First-principles data

DFT-r2SCAN predicts that Ba₂PdCuP₂ (space group P-6m2) has an interband ε2 averaged over 800–2500 nm of 8.3.
r2SCAN+rVV10 predicts that BaLaSe₂ (space group R-3m) has an interband ε2 averaged over 800–2500 nm of 1.3.
DFT-r2SCAN gives Ti₂Sn₃ (space group Cmce) an interband ε2 averaged over 800–2500 nm of 42.
DFT-r2SCAN predicts that Hf₄Zn₂Al₅ (space group P2/m) has an interband ε2 averaged over 800–2500 nm of 40.
DFT-r2SCAN predicts that HfGe (space group Cmcm) has an interband ε2 averaged over 800–2500 nm of 36.
DFT-r2SCAN gives TaPtCu (space group P-6m2) an interband ε2 averaged over 800–2500 nm of 21.
DFT-r2SCAN predicts that Ca2Cu6As5 (space group I4/mmm) has an interband ε2 averaged over 800–2500 nm of 17.
DFT-r2SCAN gives ScMnRh₂ (space group P4/mmm) an interband ε2 averaged over 800–2500 nm of 32.
DFT-r2SCAN predicts that Pt₂NiSi (space group Fmmm) has an interband ε2 averaged over 800–2500 nm of 40.
DFT-r2SCAN gives V₂Ga₅ (space group P4/mbm) an interband ε2 averaged over 800–2500 nm of 31.
r2SCAN+U predicts that KPu₂F₆ (space group I4/mmm) has an interband ε2 averaged over 800–2500 nm of 0.21.
DFT-r2SCAN gives Nb₂MoSn (space group P4₂/mmc) an interband ε2 averaged over 800–2500 nm of 53.
DFT-r2SCAN predicts that MgPd₄Au (space group Cmmm) has an interband ε2 averaged over 800–2500 nm of 43.
DFT-r2SCAN predicts that Ag₅Au (space group P4/mmm) has an interband ε2 averaged over 800–2500 nm of 6.0.
DFT-r2SCAN gives TaIr2Zn (space group I4/mmm) an interband ε2 averaged over 800–2500 nm of 7.6.
DFT-r2SCAN predicts that LaRh₃Ge₂ (space group Imma) has an interband ε2 averaged over 800–2500 nm of 38.
DFT-r2SCAN predicts that YMgNiZn (space group F-43m) has an interband ε2 averaged over 800–2500 nm of 35.
DFT-r2SCAN predicts that ScTiIr (space group P-62m) has an interband ε2 averaged over 800–2500 nm of 25.
DFT-r2SCAN predicts that SrCu₂Sn₂ (space group C2/m) has an interband ε2 averaged over 800–2500 nm of 16.
DFT-r2SCAN gives TaMoB₃ (space group Cmcm) an interband ε2 averaged over 800–2500 nm of 55.
DFT-r2SCAN predicts that La₅Ni₂Ge₅ (space group C2/m) has an interband ε2 averaged over 800–2500 nm of 34.
DFT-r2SCAN gives Ca2PdP3 (space group Fmmm) an interband ε2 averaged over 800–2500 nm of 9.1.
r2SCAN+rVV10 gives Sr3Pd2Sb3 (space group Cmcm) an interband ε2 averaged over 800–2500 nm of 11.
DFT-r2SCAN predicts that V3Sn (space group Cmcm) has an interband ε2 averaged over 800–2500 nm of 38.